Computed values

Calculations on the 189Os Mössbauer spectrum of CsNaOs2O8 (space group P-3m1) with r2SCAN yield a δ(Os) relative to the ¹⁸⁹Ir source of -2.55 mm/s.

Calculations on the 189Os Mössbauer spectrum of PaOsPO (space group P4/nmm) with r2SCAN yield a δ(Os) relative to the ¹⁸⁹Ir source of 0.28 mm/s.

With r2SCAN, we obtain for the 189Os Mössbauer spectrum of Sr3Fe2OsO9 (space group P-3m1) a δ(Os) relative to the ¹⁸⁹Ir source of -1.00 mm/s.

Calculations on the 189Os Mössbauer spectrum of TiOsP (space group P-62m) with r2SCAN yield a δ(Os) relative to the ¹⁸⁹Ir source of 0.27 mm/s.

With r2SCAN, we obtain for the 189Os Mössbauer spectrum of Yb4Os6O19 (space group I23) a δ(Os) relative to the ¹⁸⁹Ir source of -0.07 mm/s.

With r2SCAN+rVV10, we obtain for the 189Os Mössbauer spectrum of K2OsBr6 (space group I4/mmm) a δ(Os) relative to the ¹⁸⁹Ir source of 1.01 mm/s.

With r2SCAN, we obtain for the 189Os Mössbauer spectrum of Fr5OsO6 (space group C2/m) a δ(Os) relative to the ¹⁸⁹Ir source of -1.60 mm/s.

With r2SCAN+rVV10, we obtain for the 189Os Mössbauer spectrum of K4Os2OCl10 (space group I4/mmm) a δ(Os) relative to the ¹⁸⁹Ir source of 0.96 mm/s.